Calculated properties

At the r2SCAN0 level, GdIr2 (Fd-3m) shows a net magnetic moment of 2.4 μB per atom. Measurements on GdIr2 (Fd-3m) find a saturation moment per atom of 2.28 μB (cubic Laves).

At the r2SCAN+rVV10 level, Ba2GeSe (Cmcm) shows a net magnetic moment of 0.0 μB per atom.

According to r2SCAN+U, FeSiF₆ (P-1) has a net magnetic moment of 0.0 μB per atom.

According to r2SCAN+U+rVV10, RbScTiBr₆ (C2/c) has a net magnetic moment of 0.2 μB per atom.

At the r2SCAN level, Ba₃Sc₂V₂As₂O₅ (I4/mmm) shows a net magnetic moment of 0.0 μB per atom.

At the r2SCAN+rVV10 level, FePdSb2 (P-3m1) shows a net magnetic moment of 0.0 μB per atom.

According to r2SCAN, Ti₂Se₃ (C2/m) has a net magnetic moment of 0.0 μB per atom.

At the r2SCAN+SOC level, Fe3Si (Fm-3m) shows a net magnetic moment of 1.5 μB per atom. As measured, Fe3Si (Fm-3m) has a saturation moment per atom of 1.27 μB (D0_3, 6.5 K, bulk, prepared at 800 C).

According to r2SCAN, Sc₅Sb₃ (P6₃/mcm) has a net magnetic moment of 0.2 μB per atom.

According to r2SCAN, Hf₃Te (C2/m) (remark: the magnetic order is undecided) has a net magnetic moment of 0.1 μB per atom.

According to PBEsol, Ti2Pt6B (Fm-3m) has a net magnetic moment of 0.1 μB per atom.

At the r2SCAN+U level, AlVO4 (Cmm2) shows a net magnetic moment of 0.0 μB per atom.

At the r2SCAN+rVV10 level, BiCrS₃ (P2₁/m) shows a net magnetic moment of 0.6 μB per atom.

At the HISS level, BaCuCrAs₂ (I-4m2) (parallel spins) shows a net magnetic moment of 0.6 μB per atom.

At the HSE12s level, ScMnPd6 (P4/mmm) shows a net magnetic moment of 0.6 μB per atom.

At the r2SCAN level, TiVB₄ (Immm) shows a net magnetic moment of 0.0 μB per atom.